Hf3ZnO (Cmcm), gap: HSE06 | r2SCAN+rVV10, with independent particles | thickness for an optical density of 3 at 193 nm 64 nm | film's refractive index n at 193 nm 1.73 | film's extinction coefficient k at 193 nm 1.67